First-principles data

Dy₂CuO₄ (I4/mmm) was studied in PET-OMat-S (machine-learned potential), where its unit cell volume equals 175.7 Å³ and its number of formula units Z equals 2.
Within r2SCAN, Fe₂AsP (P2₁/m) is found to have a cell volume V of 101.1 Å³ and a number of formula units Z of 2.
Within r2SCAN+rVV10, Ba₂RuRhGe₂ (P-4m2) is found to have a unit-cell volume (6 atoms) of 155.6 Å³.
LiGaSnF6 (R3) was studied in r2SCAN, where its unit cell volume (hexagonal axes) equals 364.8 Å³, its number of atoms in the cell equals 27 and its volume per atom equals 13.51 Å³.
AlCrTiO₆ (P4₂nm) was studied in r2SCAN+U, where its cell volume V equals 171.5 Å³ and its number of atoms in the cell equals 18.
Within PBEsol, HfZrS₄ (R-3m) is found to have a unit cell volume (hexagonal axes) of 329.4 Å³ and a number of formula units Z of 3.
ZrPtCuSn (F-43m) was studied in r2SCAN, where its cell volume (Z = 4) equals 279.0 Å³.
Within rev-vdW-DF2, GeBiSbTe₄ (R3m) is found to have a volume of the conventional unit cell (hexagonal axes, 21 atoms) of 667.2 Å³.
Within r2SCAN, lithium antimonate (LiSbO₃) (R3c) is found to have a volume of the conventional unit cell (hexagonal axes, 30 atoms) of 306.9 Å³.
CdSnSiGeO₇ (P1) was studied in PBEsol, where its cell volume V (11 atoms) equals 137.7 Å³.
Fe₃PtPd₂ (Pmmm) was studied in PET-OMat-S (machine-learned potential), where its cell volume V (6 atoms) equals 78.29 Å³.
Na₄ZrTi₄O₁₂ (P-3) was studied in r2SCAN, where its volume of the unit cell (Z = 1) equals 243.4 Å³.